When CoMnS$_{3}$ [P2$_{1}$/m] is calculated with DFT (LDA), the net magnetic moment is 0.48 μB/atom.
We ran DFT-r2SCAN on YAgSe$_{2}$ [P2$_{1}$2$_{1}$2$_{1}$] and found that its formation energy is -1.43 eV/atom.